compound & symmetry & functional & result \\
\hline
La2Rh4InSb3 & P-4m2 & DFT-r2SCAN & conventional cell volume 216.9 Å³; number of atoms in the cell 10 \\
Al & Im-3m & PET-MAD-S 1.6 (machine-learned potential) & conventional cell volume 32.48 Å³; number of atoms in the cell 2 \\
Pb$_5$Se$_3$Te$_2$ & C2/m & PET-OMAD-S (machine-learned potential) & conventional cell volume 607.2 Å³; number of formula units Z 2 \\
potassium tantalum niobium oxide K$_2$TaNbO$_6$ & R3m & DFT-PBE & conventional cell volume (hexagonal axes) 396.2 Å³; number of atoms in the cell 30 \\
PbSnSSe & R3m & DFT (LDA) & conventional cell volume (hexagonal axes) 300.6 Å³; number of atoms in the cell 12 \\
PbSi4C5 & R3m & PBE+D3 & conventional cell volume (hexagonal axes, Z = 3) 357.3 Å³ \\
Ag2InSbSe4 & Ama2 & DFT-HSE06 & conventional cell volume 938.6 Å³; number of atoms in the cell 32 \\
CaAsH & P2$_1$/m & DFT-PBEsol & conventional cell volume (Z = 2) 109.9 Å³ \\
Sr2NiIrO6 & I4/m & DFT-r2SCAN & conventional cell volume 482.0 Å³; number of atoms in the cell 40 \\
zirconium niobium nitride ZrNbN$_2$ & P4/mmm & DFT-PBEsol & conventional cell volume 44.51 Å³; number of formula units Z 1 \\
calcium lanthanum copper antimonide CaLa$_3$CuSb$_4$ & R3m & DFT-PBE & conventional cell volume (hexagonal axes, Z = 3) 852.1 Å³ \\
manganese cobalt phosphide MnCoP & Pnma & DFT-PBEsol & conventional cell volume (12 atoms) 130.0 Å³ \\
Pb$_2$TeO$_5$ & C2/c & DFT-r2SCAN & conventional cell volume 474.9 Å³; number of formula units Z 4 \\
CaLa$_2$Ga$_3$ intermetallic & P4/mmm & DFT-r2SCAN & conventional cell volume (6 atoms) 156.1 Å³; volume per atom 26.02 Å³ \\
titanium tantalum vanadium carbide Ti$_2$TaVC$_4$ & R-3m & MACE-MPA-0 (machine-learned potential) & conventional cell volume (hexagonal axes) 242.2 Å³; number of atoms in the cell 24 \\
SrIn2Se4 & Cccm & DFT-r2SCAN & conventional cell volume 834.7 Å³; number of formula units Z 4 \\
gamma-Ge$_3$N$_4$ & Fd-3m & MACE-MPA-0 (machine-learned potential) & conventional cell volume 576.4 Å³; number of atoms in the cell 56 \\
Pd$_2$Ga$_2$Al intermetallic & P-3m1 & MACE-MPA-0 (machine-learned potential) & conventional cell volume (5 atoms) 82.32 Å³; volume per atom 16.46 Å³ \\
Zr$_2$AgAuZn$_4$ intermetallic & Amm2 & DFT-HSE06 & conventional cell volume (16 atoms) 276.2 Å³ \\
Si$_6$GeC$_5$ & P31m & DFT-PBE & conventional cell volume 144.2 Å³; number of atoms in the cell 12 \\
CsCuZn2Se3 & P2221 & DFT-r2SCAN & conventional cell volume (Z = 2) 357.8 Å³; volume per atom 25.56 Å³ \\
CuInO2 & P3m1 & PBE+D3(BJ) & conventional cell volume 56.57 Å³; number of formula units Z 1; volume per atom 14.14 Å³ \\
Sr$_7$Si$_{21}$N$_{32}$ & Pm & DFT-r2SCAN & conventional cell volume 724.2 Å³; number of atoms in the cell 60; volume per atom 12.07 Å³ \\
magnesium tin oxide Mg$_6$SnO$_8$ & Fm-3m & MACE-MPA-0 (machine-learned potential) & conventional cell volume 651.8 Å³; number of formula units Z 4 \\
AuCu$_7$P$_8$N$_{16}$ & I-4 & B3LYP & conventional cell volume (Z = 2) 649.0 Å³; volume per atom 10.14 Å³ \\
cesium copper iodide CsCu$_2$I$_3$ & Cmcm & DFT-PBE & conventional cell volume 928.6 Å³; number of atoms in the cell 24 \\
barium calcium selenide Ba$_4$CaSe$_5$ & R-3m & DFT-r2SCAN & conventional cell volume (hexagonal axes) 1034 Å³; number of formula units Z 3 \\
radium hafnium selenide RaHfSe$_3$ & Pnma & DFT-r2SCAN & conventional cell volume 598.0 Å³; number of atoms in the cell 20; volume per atom 29.90 Å³ \\
Sr2ZrPbO6 & R3 & DFT-PBEsol & conventional cell volume (hexagonal axes, 30 atoms) 426.6 Å³; volume per atom 14.22 Å³ \\
CdScSe2 & R-3m & HISS & conventional cell volume (hexagonal axes, 12 atoms) 277.4 Å³; volume per atom 23.12 Å³ \\
ordered Zr$_{0.5}$Ti$_{0.5}$N & R-3m & PET-OMAD-S (machine-learned potential) & conventional cell volume (hexagonal axes, 12 atoms) 126.5 Å³; volume per atom 10.54 Å³ \\
AgGa2AsTe2 & I-4m2 & DFT-PBEsol & conventional cell volume (Z = 2) 328.3 Å³ \\